When the (001) surface of Na3Th(PO4)(P2O7) (space group P-1) (ending in half a plane of O over Na) is calculated with r2SCAN, the E_surf is 0.44 J/m2.
We ran r2SCAN on the (11-23) facet of SrLa7Al8O24 (strontium lanthanum aluminum oxide) (space group Pm-3m) and found that its E_surf is 1.66 J/m2.
We ran r2SCAN on the (001) facet of MgZr2O5 (magnesium zirconium oxide) (space group Cmcm) (a half-occupied layer of MgO termination above O) and found that its E_surf is 1.17 J/m2.
When the (100) facet of Ba3TiO5 (barium titanium oxide) (space group P4/ncc) is calculated with r2SCAN+U, the E_surf is 0.67 J/m2.
When the (10-13) facet of Ba2Ga3Sn intermetallic (space group P3m1) is calculated with r2SCAN, the E_surf is 0.72 J/m2.
We ran PBEsol on the (110) facet of Er2Ir6B (erbium iridium boride) (space group Fm-3m) and found that its E_surf is 2.70 J/m2.
We ran r2SCAN on the (011) facet of Zr4W3Re5 intermetallic (space group Amm2) and found that its E_surf is 2.91 J/m2.
When a (121)-oriented orthorhombic CaMnO3 surface is calculated with r2SCAN, the E_surf is 1.33 J/m2.
When the (11-20) surface of Ga5P2Sb3 (space group R3m) (4.1 Å film) is calculated with HSE06 (remark: doubtful: it includes the strain energy of another functional's geometry), the E_surf is 0.40 J/m2.
When a (0001)-oriented MgZn2-type Tc2Y surface is calculated with r2SCAN, the E_surf is 1.83 J/m2.
When the (110) surface of MgO2 (space group Pa-3) (ending in O over Mg2O2) is calculated with r2SCAN, the E_surf is 2.00 J/m2.
When the (203) facet of CuAl5 intermetallic (space group P4/mmm) is calculated with r2SCAN+rVV10, the E_surf is 1.22 J/m2.
We ran LDA on a (101)-oriented IS4Ti2Y surface (space group P4/mmm) (4.1 Å film) (remark: doubtful: it includes the strain energy of another functional's geometry) and found that its E_surf is 0.47 J/m2.
We ran r2SCAN on the (001) facet of AgCuAl2S4 (silver copper aluminum sulfide) (space group I-42m) (remark: may be polar) and found that its E_surf is 1.30 J/m2.
When the (112) facet of MgAlSi (magnesium aluminum silicide) (space group Pnma) is calculated with r2SCAN, the E_surf is 0.71 J/m2.
We ran PET-OMat-S (machine-learned potential) on a (010)-oriented FLuO3Se surface (space group P21/m) (13.8 Å film) and found that its E_surf is 0.42 J/m2.